First-principles data

crystal	symmetry	method	result
RhPt3	Pm-3m	LDA (VWN)	N(E) within ~0.2 eV of E_F 1.809 states/eV per atom; average Fermi velocity 3.467 10⁵ m/s
tetragonal V2ZnAl	P4/mmm	r²SCAN	reflectance (λ = 450 nm) 57 %; reflectance (λ = 550 nm) 53 %; reflectance (λ = 633 nm) 53 %; reflectance (λ = 650 nm) 53 %